Simulation summary

Within r2SCAN, Sn2RhLa (space group Cmcm) is found to have a unit cell volume (Z = 4) of 398.7 Å³.

Li6O4 (space group C2/m) was studied in r2SCAN, where its unit cell volume equals 166.4 Å³, its number of formula units Z equals 2 and its volume per atom equals 8.320 Å³.

TaSc2C2 (space group P-3m1) was studied in r2SCAN, where its unit cell volume equals 72.15 Å³ and its number of atoms in the cell equals 5.

Within r²SCAN0, CdCs2Ge3Se8 (space group P212121) is found to have a unit cell volume (56 atoms) of 1844 Å³ and a volume per atom of 32.93 Å³.